DFT results

Formula & Space group & Theory & Static dielectric constant ε$_{0}$ \\
\hline
Ba4TeS3 & Cmmm & r2SCAN and r2SCAN+rVV10 & 13.6 \\
PdSrTeO$_{6}$ & P312, no. 149 & r2SCAN meta-GGA & 9.5 \\
Bi$_{2}$GeO$_{5}$ & Cm, no. 8 & r2SCAN meta-GGA & 20.6 \\
InYS$_{3}$ & Ama2, no. 40 & r2SCAN and r2SCAN+rVV10 & 9.7 \\